Q: What does r2SCAN+rVV10 give for CoSn₂(110) [I4/mcm] covered by VIr₃(111) [Pm3̄m]?
A: The work of interfacial separation is 3.17 J/m2, the d_min (film–substrate) is 2.64 angstrom and the contact potential difference (CPD) is 1.04 eV.

Q: What does r²SCAN give for Cu₃Au₈In₂ in Cmmm, #65?
A: The In 5p electron count per atom (filled states) is 2.1 and the occupied In 5p band center relative to the Fermi level is -3.78 eV.

Task: estimate the HSE result for CaNb₂O₆ in Cmcm, #63.
Answer: calculated energy gap 3.27 eV

Task: estimate the DFT-LDA result for the (101) surface of IrNi4 in I4/m (9.0 Å film).
Answer: average DOS within approximately ±0.2 eV of the Fermi level 1.984 states/eV per atom